With r2SCAN+rVV10, we obtain for GdScSb in P4/nmm a plasma frequency of 2.37 eV, a rms Fermi velocity of 3.29 ×10⁵ m/s, a resistivity times mean free path of 30.4 ×10⁻¹⁶ Ω m², a lowest plasma frequency of 0.63 eV, a highest plasma frequency of 2.86 eV and a resistivity times mean free path along best axis of 20.9 ×10⁻¹⁶ Ω m².

Calculations on Cu2HfIn in Fm-3m, No. 225 with r²SCAN yield a plasma frequency of 5.65 eV, a rms Fermi velocity of 8.12 ×10⁵ m/s and a resistivity times mean free path of 12.5 ×10⁻¹⁶ Ω m².

Calculations on Ba4PdSn in C2/c, No. 15 with r²SCAN yield a plasma frequency of 1.47 eV, a rms Fermi velocity of 2.28 ×10⁵ m/s, a resistivity times mean free path of 56.7 ×10⁻¹⁶ Ω m², a lowest plasma frequency of 1.19 eV, a highest plasma frequency of 1.68 eV and a resistivity times mean free path along best axis of 47.0 ×10⁻¹⁶ Ω m².

Calculations on Ca2Pt4Si3Sb in P-4m2, No. 115 with r²SCAN yield a plasma frequency of 4.66 eV, a rms Fermi velocity of 6.35 ×10⁵ m/s, a resistivity times mean free path of 14.9 ×10⁻¹⁶ Ω m², a lowest plasma frequency of 1.75 eV, a highest plasma frequency of 5.57 eV and a resistivity times mean free path along best axis of 10.4 ×10⁻¹⁶ Ω m².

Calculations on La2NiB10 in Pbam, No. 55 with r²SCAN yield a plasma frequency of 2.72 eV, a rms Fermi velocity of 4.03 ×10⁵ m/s, a resistivity times mean free path of 29.4 ×10⁻¹⁶ Ω m², a lowest plasma frequency of 2.55 eV, a highest plasma frequency of 2.94 eV and a resistivity times mean free path along best axis of 25.6 ×10⁻¹⁶ Ω m².

With r2SCAN+rVV10, we obtain for Ba2RhIr in R3m, No. 160 a plasma frequency of 2.67 eV, a rms Fermi velocity of 3.57 ×10⁵ m/s, a resistivity times mean free path of 28.0 ×10⁻¹⁶ Ω m², a lowest plasma frequency of 1.43 eV, a highest plasma frequency of 3.11 eV and a resistivity times mean free path along best axis of 20.0 ×10⁻¹⁶ Ω m².

Calculations on ordered CaCuSb0.5P0.5 in P-6m2, No. 187 with r²SCAN yield a plasma frequency of 0.78 eV, a rms Fermi velocity of 2.66 ×10⁵ m/s, a resistivity times mean free path of 267 ×10⁻¹⁶ Ω m², a lowest plasma frequency of 0.49 eV, a highest plasma frequency of 0.90 eV and a resistivity times mean free path along best axis of 232 ×10⁻¹⁶ Ω m².

With r²SCAN, we obtain for ErCu2In in Fm-3m, No. 225 a plasma frequency of 5.23 eV, a rms Fermi velocity of 7.43 ×10⁵ m/s and a resistivity times mean free path of 14.1 ×10⁻¹⁶ Ω m².